Computed values

compound  method  remark  valence band offset E_v(film) − E_v(substrate) [eV]  conduction band offset E_c(film) − E_c(substrate) [eV]
rhombohedral TeO3(0001)/rhombohedral MgTiO3(0001) junction  r²SCAN+rVV10 with HSE06 band edges  -  0.767  -1.35
tetragonal SnO2(100)/tetragonal SrO2(001) junction  r²SCAN+rVV10 with HSE06 band edges  -  -2.39  -4.24
tetragonal Cu2ZnSiTe4(001)/cubic InAs(100) junction  r²SCAN+rVV10 with HSE06 band edges  -  -0.47  0.12
SiC(110) (F-43m)/tetragonal MgF2(110) junction  r²SCAN+rVV10 with HSE06 band edges  -  5.64  -1.77
tetragonal Sm2O2Te(101)/cubic AlP(110) junction  r²SCAN+rVV10 with HSE06 band edges  4f levels left out  0.731  0.491
hexagonal SrIn2P2(0001)/hexagonal CdS(0001)B junction, coincidence cell 3  r²SCAN+rVV10 with HSE06 band edges  -  1.21  0.0256
cubic SnF3(100)/cubic AlSb(100) junction  r²SCAN+rVV10 with HSE06 band edges  -  -2.85  -0.43
hexagonal PbI2(0001) [4H polytype]/rhombohedral RbLaSe2(0001) junction  r²SCAN+rVV10 with HSE06 band edges  -  -2.90  -3.57
orthorhombic AlInN2(100) [wurtzite (11-20)]/monoclinic La2Si2O7(001) junction  r²SCAN+rVV10 with HSE06 band edges  -  1.78  -2.66
Fd-3m Si(110) on C2221 Y3TaO7(100), fit 3  r²SCAN+rVV10 with HSE06 band edges  -  3.33  -0.617
I-42d AgInSe2(110) on F-43m ZnTe(110)  r²SCAN+rVV10 with HSE06 band edges  not checked against measurements  -0.36  -1.51
trigonal SrMg2Sb2(10-11)/orthorhombic BaZnF4(110) junction  r²SCAN+rVV10 with HSE06 band edges  -  4.88  -0.996